When Zn2ScSbO6 [No. 146] (temperature: 300, mass of: Zn, mass: 24.3) is calculated with Boltzmann equation in r2SCAN, with Zn's mass set to 24.3, the directionally averaged κL at room temperature from the r2SCAN phonon BTE with one element's mass altered is 5.95 W m-1 K-1, the maximum directional κL at room temperature from the r2SCAN phonon Boltzmann transport equation with one element's mass modified is 6.09 W m-1 K-1, the lowest directional κL at room temperature (r2SCAN, phonon BTE, mass of one element altered) is 5.67 W m-1 K-1, the lattice thermal conductivity anisotropy κ_max/κ_min at room temperature with one element's mass changed (BTE, r2SCAN) is 1.07, the isotopically pure average lattice thermal conductivity at room temperature (r2SCAN, BTE, one element's mass changed) is 5.97 W m-1 K-1 and the average frequency-normalised phonon broadening at room temperature from Boltzmann transport in r2SCAN with a modified mass for one element is 2.44 %.
We ran Boltzmann equation in r2SCAN, with Y's mass set to 175 on Ca2Y3In3Te8 [No. 166] (temperature: 300, mass of: Y, mass: 175.0) and found that its directionally averaged κL at room temperature from the r2SCAN phonon BTE with one element's mass altered is 1.40 W m-1 K-1, its maximum directional κL at room temperature from the r2SCAN phonon Boltzmann transport equation with one element's mass modified is 1.41 W m-1 K-1, its lowest directional κL at room temperature (r2SCAN, phonon BTE, mass of one element altered) is 1.39 W m-1 K-1, its lattice thermal conductivity anisotropy κ_max/κ_min at room temperature with one element's mass changed (BTE, r2SCAN) is 1.02, its isotopically pure average lattice thermal conductivity at room temperature (r2SCAN, BTE, one element's mass changed) is 1.41 W m-1 K-1 and its average frequency-normalised phonon broadening at room temperature from Boltzmann transport in r2SCAN with a modified mass for one element is 2.70 %.
When pyrochlore Y2Pt2O7 (temperature: 300, mass of: Y, mass: 138.9) is calculated with Boltzmann equation in r2SCAN, with Y's mass set to 138.9, the directionally averaged κL at room temperature from the r2SCAN phonon BTE with one element's mass altered is 18.93 W m-1 K-1, the maximum directional κL at room temperature from the r2SCAN phonon Boltzmann transport equation with one element's mass modified is 18.93 W m-1 K-1, the lowest directional κL at room temperature (r2SCAN, phonon BTE, mass of one element altered) is 18.93 W m-1 K-1, the lattice thermal conductivity anisotropy κ_max/κ_min at room temperature with one element's mass changed (BTE, r2SCAN) is 1.00, the isotopically pure average lattice thermal conductivity at room temperature (r2SCAN, BTE, one element's mass changed) is 18.96 W m-1 K-1 and the average frequency-normalised phonon broadening at room temperature from Boltzmann transport in r2SCAN with a modified mass for one element is 1.30 %.